Computed values

MACE-MPA-0 (machine-learned potential) gives monoclinic CoAgAl₅ (space group Cm) a cell volume (Z = 2) of 214.3 Å³.

r2SCAN+rVV10 predicts that K2PdI4 (space group P4/mmm) has a unit cell volume (Z = 1) of 283.6 Å³.

DFT-PBEsol gives VNi (space group P21/m) a cell volume V (Z = 2) of 45.93 Å³.

DFT-PBEsol predicts that monoclinic HgPb₂ICl₃ (space group Cm) has a unit-cell volume of 500.0 Å³ and a number of atoms in the cell of 14.

vdW-DF-cx gives IrAl3 (space group R-3m) a cell volume (hexagonal axes) of 183.9 Å³ and a number of formula units Z of 3.

DFT (r2SCAN) gives monoclinic SrPbTi₂SnO₈ (space group Cm) a volume of the unit cell (26 atoms) of 367.8 Å³ and a volume per atom of 14.14 Å³.

DFT (r2SCAN) gives cubic ZnRh₂O₄ (space group Fd3̄m) a unit cell volume of 621.4 Å³ and a number of formula units Z of 8.

PBE+D3 predicts that cubic Ag₂S (space group Fm3̄m) has a unit cell volume (Z = 4) of 234.1 Å³.

DFT (r2SCAN) gives tetragonal ThVO₄ (space group I4₁/amd) a cell volume V of 350.9 Å³ and a number of atoms in the cell of 24.

PET-OMat-S (machine-learned potential) gives Cs2LiInCl6 (space group P-3m1) a cell volume V (Z = 1) of 309.5 Å³.

rVV10 gives tetragonal Fe₂SiGe (space group P4/mmm) a cell volume V of 46.33 Å³ and a number of formula units Z of 1.

N12 gives orthorhombic TaTi₂Cr₄Mo (space group Pmmm) a cell volume V of 108.6 Å³, a number of atoms in the cell of 8 and a volume per atom of 13.57 Å³.

DFT-PBE predicts that trigonal HgZnBiI (space group P3m1) has a unit cell volume (4 atoms) of 150.4 Å³ and a volume per atom of 37.60 Å³.

PBE+D3(BJ) gives monoclinic Mo₃SSe₄Te (space group Cm) a conventional cell volume of 360.4 Å³, a number of atoms in the cell of 18 and a volume per atom of 20.02 Å³.

DFT (r2SCAN) predicts that L12 LaTl3 (space group Pm-3m) has a volume of the unit cell (4 atoms) of 115.0 Å³ and a volume per atom of 28.75 Å³.

DFT (r2SCAN) gives rhombohedral BaLa₂Ru (space group R3m) a unit cell volume (hexagonal axes) of 470.0 Å³ and a number of formula units Z of 3.

DFT (r2SCAN) gives triclinic Mn₂FePtNi₄ (space group P1̄) (remark: doubtful: it relaxed to a cell whose proportions differ from the given one's by over 8%) a unit cell volume of 98.23 Å³ and a number of formula units Z of 1.

r2SCAN+U predicts that triclinic NiFe₄Ti₃O₁₂ (space group P1̄) has a cell volume (Z = 2) of 416.8 Å³.

DFT (r2SCAN) gives monoclinic Cu₅Au (space group C2/m) a cell volume V (Z = 2) of 150.7 Å³.

DFT-PBEsol gives orthorhombic Mn₁₃Fe₃ (space group Amm2) (remark: doubtful) a cell volume V (Z = 2) of 337.3 Å³.

PET-MAD-S 1.6 (machine-learned potential) gives α-PbO2-type GeO₂ (space group Pbcn) a volume of the conventional unit cell (12 atoms) of 109.6 Å³.

SevenNet-l3i5 (machine-learned potential) predicts that trigonal TaNbC (space group P3m1) has a volume of the unit cell of 42.58 Å³, a number of atoms in the cell of 3 and a volume per atom of 14.19 Å³.

hybrid DFT (HSE06) gives rhombohedral NiCoO₂ (space group R3̄m) a unit-cell volume (hexagonal axes, Z = 3) of 113.2 Å³ and a volume per atom of 9.434 Å³.

DFT (r2SCAN) gives orthorhombic Zr₃As₂O₃ (space group Cmcm) a unit-cell volume (32 atoms) of 593.5 Å³ and a volume per atom of 18.55 Å³.

DFT-PBEsol predicts that monoclinic CrPdAu₆ (space group C2/m) has a volume of the unit cell of 261.3 Å³ and a number of formula units Z of 2.

optB86b-vdW predicts that tetragonal RhGa₃ (space group P4₂/mnm) has a volume of the conventional unit cell (Z = 4) of 281.1 Å³.

DFT (r2SCAN) gives orthorhombic SrCaLu₂O₅ (space group Pbam) a unit cell volume (36 atoms) of 511.6 Å³.

GAM gives rhombohedral BaCoZnAl (space group R3m) a unit-cell volume (hexagonal axes) of 279.6 Å³ and a number of formula units Z of 3.

vdW-DF3-opt1 predicts that tetragonal Ta₃ZrW₂ (space group P4/mmm) has a cell volume (6 atoms) of 106.2 Å³.

DFT-PBE predicts that SiSn (space group Fm-3m) has a volume of the conventional unit cell of 183.5 Å³ and a number of formula units Z of 4.

DFT (r2SCAN) predicts that rhombohedral MgLuCu₃Ag (space group R3m) has a cell volume (hexagonal axes, 18 atoms) of 288.9 Å³.

PET-MAD-S 1.6 (machine-learned potential) gives monoclinic ordered Cd₀.₂₅Zn₀.₇₅S (space group Cm) a unit cell volume (16 atoms) of 335.5 Å³.